MACE-MPA-0 (machine-learned potential) gives SbP₃ [No. 146] a unit cell volume (hexagonal axes, Z = 3) of 272.3 Å³. PET-OMAD-S+D3(BJ) (machine-learned potential) predicts that C14H24Si2 [C2/m] has a unit cell volume (Z = 2) of 728.5 Å³. PBE gives Al2O3 [R-3] a unit cell volume (hexagonal axes, 30 atoms) of 275.9 Å³. r²SCAN gives KPdF₅ (potassium palladium fluoride) [No. 19] a unit cell volume of 402.6 Å³, a number of formula units Z of 4 and a volume per atom of 14.38 Å³. r2SCAN+rVV10 predicts that TlH₂SCl [No. 51] has a unit cell volume (Z = 2) of 229.0 Å³. r²SCAN gives BaBi2O4 [Cmcm] a unit cell volume of 486.3 Å³ and a number of formula units Z of 4. LDA gives CaScCu2Ge2 [P-3m1] a unit cell volume of 103.3 Å³ and a number of formula units Z of 1. HSE06 predicts that Ga2In2P3As [Cmm2] has a unit cell volume (16 atoms) of 375.4 Å³. r²SCAN gives Sc₆SiS₄ [No. 63] a unit cell volume of 820.6 Å³ and a number of atoms in the cell of 44. r²SCAN predicts that fcc scandium trihydride has a unit cell volume of 106.7 Å³ and a number of formula units Z of 4. PET-OMat-S (machine-learned potential) gives PbZn₅Se₂Te₄ [No. 156] a unit cell volume (Z = 1) of 358.2 Å³. r²SCAN gives KBaScWO₆ [No. 216] a unit cell volume (Z = 4) of 531.6 Å³.